Computed values

Formula, Space group, Theory, Remark, Result
PtNi2Ga, P4/mmm, LAK, -, net magnetic moment per formula unit 1.08 μB
double perovskite Sc2MnNiO6, -, N12, -, net moment 5.0 μB per formula unit
rhombohedral LaFeO3, -, PBEsol+SOC, other calculations of this phase find no net moment, total spin moment 3.65 μB per formula unit
NbHTe2, P63/mmc, r2SCAN+rVV10, -, total magnetic moment per formula unit 0.00 μB
Ti2SiC, P63/mmc, DFT-r2SCAN, -, net magnetic moment 0.00 μB/formula unit
KFe3S6, I4/mcm, DFT-r2SCAN, -, net magnetic moment 0.00 μB per formula unit
LaOsGe, P4/nmm, DFT-r2SCAN, -, net magnetic moment 0.00 μB per formula unit
Sc4In3Ga, I4/mmm, DFT-PBE, -, total magnetic moment per formula unit 0.00 μB
BaPd2AuSb, P4/nmm, DFT-r2SCAN, -, total spin moment per formula unit 0.00 μB
Zr4CuGe, I422, DFT-r2SCAN, -, total magnetic moment 0.00 μB/formula unit
pyrochlore Bi2Ru2O7, -, DFT-PBEsol, -, magnetic moment per formula unit 0.00 μB
CrSi17N24, Pm, DFT-r2SCAN, the magnetic order is undecided, total magnetic moment per formula unit 2.00 μB